Task: estimate the DFT-r2SCAN result for NaZnP in P-6m2.
Answer: unit cell volume 61.76 Å³, number of atoms in the cell 3 and volume per atom 20.59 Å³

Q: What does PET-MAD-S 1.6+D3(BJ) (machine-learned potential) give for BiSb3Se2Te4 in Cm?
A: The unit cell volume is 628.3 Å³, the number of formula units Z is 2 and the volume per atom is 31.42 Å³.

Q: What does DFT-r2SCAN give for SrCo3O4 in P4/mmm?
A: The unit cell volume is 107.9 Å³ and the number of atoms in the cell is 8.

Task: estimate the DFT-r2SCAN result for CaAgSb in Pnma.
Answer: unit cell volume 299.6 Å³ and number of formula units Z 4

Q: What does DFT (LDA) give for MgHg3S4 in P-43m?
A: The unit cell volume (8 atoms) is 191.3 Å³ and the volume per atom is 23.91 Å³.

Task: estimate the PET-MAD-S 1.6 (machine-learned potential) result for α-NaS in P-62m.
Answer: unit cell volume 267.0 Å³, number of atoms in the cell 12 and volume per atom 22.25 Å³

Task: estimate the DFT-r2SCAN result for Sr4N2FBr in C2/m.
Answer: unit cell volume 346.5 Å³ and number of atoms in the cell 16

Q: What does DFT-r2SCAN give for Mg4SSe3 in Cm?
A: The unit cell volume is 405.5 Å³ and the number of formula units Z is 2.

Q: What does BEEF-vdW give for scheelite-type lanthanum arsenate?
A: The unit cell volume is 331.6 Å³ and the number of atoms in the cell is 24.

Task: estimate the SevenNet-0 (machine-learned potential) result for CoNi2Ag3Pt6 in Pm.
Answer: unit cell volume (Z = 1) 183.1 Å³ and volume per atom 15.26 Å³

Task: estimate the MACE-MPA-0 (machine-learned potential) result for Sn5OTe4 in R-3m.
Answer: unit cell volume (hexagonal axes) 864.6 Å³, number of atoms in the cell 30 and volume per atom 28.82 Å³

Q: What does DFT-PBE give for Tl3Ag5Te4 in R3m?
A: The unit cell volume (hexagonal axes, Z = 3) is 1040 Å³ and the volume per atom is 28.89 Å³.

Task: estimate the DFT-r2SCAN result for NbMo4 in R-3m.
Answer: unit cell volume (hexagonal axes, 15 atoms) 240.6 Å³

Q: What does PET-OMat-S+D3(BJ) (machine-learned potential) give for beryllium oxide in I4/m?
A: The unit cell volume is 128.2 Å³ and the number of formula units Z is 8.

Q: What does GFN1-xTB (tight binding) give for Al3PAs2 in P3m1?
A: The unit cell volume is 129.1 Å³ and the number of formula units Z is 1.

Q: What does r2SCAN+rVV10 give for NiAsTe4 in P2/m?
A: The unit cell volume (6 atoms) is 156.2 Å³.

Task: estimate the r2SCAN+rVV10 result for YAg3Te3 in R-3.
Answer: unit cell volume (hexagonal axes, 42 atoms) 1142 Å³

Task: estimate the DFT-PBEsol result for Al6P3As2Sb in C2.
Answer: unit cell volume (24 atoms) 542.2 Å³

Task: estimate the MACE-MPA-0 (machine-learned potential) result for HfNb2IrO8 in Cmmm.
Answer: unit cell volume 290.5 Å³ and number of atoms in the cell 24

Q: What does DFT-HSE06 give for TaNbAu8 in Cmmm?
A: The unit cell volume (20 atoms) is 349.4 Å³ and the volume per atom is 17.47 Å³.

Q: What does r2SCAN+rVV10 give for NiAg2Sn4 in C2/m?
A: The unit cell volume is 295.2 Å³ and the number of formula units Z is 2.

Q: What does DFT-r2SCAN give for NbRh4Al5 in P4/mmm?
A: The unit cell volume is 138.9 Å³ and the number of formula units Z is 1.

Task: estimate the DFT-PBEsol result for Sc6GaN7 in R-3m.
Answer: unit cell volume (hexagonal axes, 42 atoms) 457.1 Å³ and volume per atom 10.88 Å³

Task: estimate the MACE-MPA-0+D3(BJ) (machine-learned potential) result for orthorhombic vanadium pentoxide in Pmmn.
Answer: unit cell volume 183.2 Å³ and number of atoms in the cell 14

Task: estimate the DFT-PBEsol result for AlCu in R-3m.
Answer: unit cell volume (hexagonal axes) 79.91 Å³ and number of atoms in the cell 6

Q: What does r2SCAN+rVV10 give for PdTeSe3 in P-1?
A: The unit cell volume (Z = 2) is 268.4 Å³.

Q: What does DFT-PBE give for MgZn3Te4 in Cm?
A: The unit cell volume is 492.7 Å³ and the number of atoms in the cell is 16.

Q: What does PET-OMAD-S (machine-learned potential) give for InGeP in P3m1?
A: The unit cell volume is 62.50 Å³, the number of atoms in the cell is 3 and the volume per atom is 20.83 Å³.

Q: What does DFT-r2SCAN give for Ti2W2Cu3 in P3m1?
A: The unit cell volume (7 atoms) is 97.77 Å³.

Task: estimate the GFN1-xTB (tight binding) result for Ga4PAs2Sb in P-4m2.
Answer: unit cell volume (8 atoms) 198.5 Å³

Task: estimate the DFT-PBEsol result for NiCo2S4 in Imma.
Answer: unit cell volume (28 atoms) 387.8 Å³ and volume per atom 13.85 Å³

Q: What does B3LYP give for half-Heusler zirconium nickel tin in F-43m?
A: The unit cell volume is 235.0 Å³ and the number of formula units Z is 4.